DFT results

r2SCAN predicts that BaHfB2O6 [R-3c, No. 167] has an a-axis CTE at 300 K of 4.7 ppm/°C, an α_b (300 K) of 4.7 ppm/°C and a linear thermal expansion coefficient along the c axis at 300 K of 4.8 ppm/°C.